- monoclinic intermetallic FeCo₂Pd (P2/m): SevenNet-l3i5 (machine-learned potential) (remark: without LO-TO splitting) highest phonon wavenumber at q = 0 (without LO–TO splitting) 270 cm-1
- BeZn3S4 (P-43m): DFT (PBEsol) bulk modulus B0 83 GPa
- Zr2Ga (I4/mcm): DFT (PBEsol) bulk resistivity × MFP, c direction 8.912 10⁻¹⁶ Ω m²
- trigonal sodium calcium scandium fluoride NaCaScF₆ (P3), no spin: r2SCAN meta-GGA density 3.67 g/cm³, crystal binding energy relative to isolated atoms 5.34 eV per atom